Computed values

compound  space group  case  theory  remark  result
Si2SeS3  Cm  N on Se's site  r2SCAN+rVV10 with HSE06 band edges  -  emission FWHM at 300 K for electron capture in charge state 0 0.33 eV
PdNiCl₆  R-3  -  r²SCAN  not the ground state  volume per atom 20.5 Å³/atom
Sc₃O (11-20) surface  P6₃22  11.1-Å-thick slab  HSE  -  density of states N(E) averaged over approximately E_F ± 0.2 eV 0.704 states/eV per atom
2H-niobium(IV) selenide  -  -  vdW-DF3-opt2  doubtful: a label or description may not fit the structure that was computed  formation enthalpy -0.87 eV per atom
defect chalcopyrite HgAl₂Se₄  -  V(Se) center, at the allowed chemical potentials that minimize its formation energy  r2SCAN with HSE06 band edges  -  energy of formation for net charge +2 with the electron chemical potential at the VBM -0.41 eV; energy of formation for net charge 0 with the electron chemical potential at the VBM 1.69 eV; energy of formation for net charge -1 with the electron chemical potential at the VBM 3.85 eV; energy of formation for net charge -2 with the electron chemical potential at the VBM 6.77 eV
La₂Nb₃Si₄  P2₁/c  -  r²SCAN  -  bare plasma frequency ω_pl 2.12 eV; root-mean-square Fermi velocity 2.46 ×10⁵ m/s; electrical resistivity times electron MFP 29.0 ×10⁻¹⁶ Ω m²; minimum plasma frequency 1.74 eV; maximum Drude plasma frequency 2.36 eV; resistivity scaling figure of merit ρλ for the best axis 24.7 ×10⁻¹⁶ Ω m²
Ca3Fe2(SeO3)6  R-3c  -  r2SCAN+U and HSE06  -  max. polar LO freq. 871 1/cm
PtS₂O₆F₂  P-3  -  r2SCAN+rVV10  -  E_above_hull 79 meV per atom; cohesive energy (E_coh) 4.06 eV per atom; volumetric mass density 4.34 g/cm³; formation enthalpy with spin-orbit coupling -1.225 eV per atom
CuRuTeO6  C2/c  at 300 K  r²SCAN  -  intragranular κ_lat along the a axis (grain size 100 nm) 4.6 W/m-K; phonon thermal conductivity in the b direction inside one 100 nm grain 4.7 W/m-K; lattice contribution to the thermal conductivity along c within one grain of size 100 nm 2.6 W/m-K
BiGaTe  Pm  -  r2SCAN+rVV10  -  E_above_hull 50 meV per atom; cohesive energy (E_coh) 2.92 eV per atom; volumetric mass density 6.47 g/cm³; formation enthalpy with spin-orbit coupling -0.211 eV per atom
C₁₄H₈O₂N₂Br₂  P-1  -  r2SCAN+rVV10  -  average C Bader charge 0.21 e; average H Bader charge 0.28 e; average O Bader charge -1.19 e; average N Bader charge -1.29 e; average Br Bader charge -0.10 e
MgMnGe₂O₆  P2₁/c  -  r2SCAN+U  -  max. atomic-sphere spin moment m_s 4.18 μB; E(best non-AM order) − E(best AM order) -0.8 meV per magnetic atom